Simulation summary

1. Ga2 Mo1 O6 (space group P4₂/mnm), (110) face: r²SCAN surface ionization energy 7.65 eV
2. Ca1 I8 Mn2 Rb1 (space group P3̄): r2SCAN+U+rVV10 magnetisation 0.21 T, spin polarisation at Fermi level 100 %
3. rosiaite-type lead metaantimonate: r²SCAN net moment 0.00 μB per atom
4. Ca2 Se4 Sn1 (space group Cmmm): r2SCAN+rVV10 elastic constant (C11) 62.9 GPa, elastic constant (C12) 18.3 GPa, elastic constant (C13) 25.9 GPa, elastic constant (C22) 79.5 GPa, elastic constant (C23) 19.1 GPa, elastic constant (C33) 93.2 GPa
5. Hf2 Ni1 S4 (space group Cm): r²SCAN density 6.80 g/cm³, energy above competing phases 14 meV/atom
6. Au1 Ga3 Pd1 (space group Immm): r²SCAN field gradient Vzz (Pd) 1.27 ×10²¹ V/m², field gradient's asymmetry (Pd) 0.20, quadrupole coupling size (Pd) 20.2 MHz, highest NQR line (Pd) 6.02 MHz
7. Ge2 La2 Sn1 (space group P4/mbm): HSE theoretical band gap 0.00 eV
8. VN(100) [Fm3̄m]/InP(100) [F4̄3m] interface: r2SCAN+rVV10 with HSE06 band edges (remark: this method failed a lab check: a barrier's change between two metals on one substrate) electron barrier 0.365 eV, hole barrier 1.02 eV
9. La3CeCu2O8 (space group P4mm): r2SCAN+U mean Bader charge (La) 2.11 e, mean Bader charge (Ce) 2.31 e, mean Bader charge (Cu) 0.87 e, mean Bader charge (O) -1.30 e
10. Ca1 O6 Sn1 Te1 (space group P312): r²SCAN bulk over shear modulus 1.95, longitudinal sound speed 5.86 km/s, transverse sound speed 3.23 km/s, mean sound speed 3.60 km/s, Debye temperature 451 K, minimum lattice thermal conductivity 1.2 W/(m K)
11. Al3 Ti2 Zn1 (space group P6₃/mmc): GGA-PBEsol lowest optical phonon at the zone centre (negative if imaginary) 86.56 cm⁻¹
12. Al4 Ba1 Ga2, (110)-cut slab, about 9 Å thick (on the ordered crystal's own axes), with In for the outermost Ga: GGA-PBEsol theoretical band gap 0.00 eV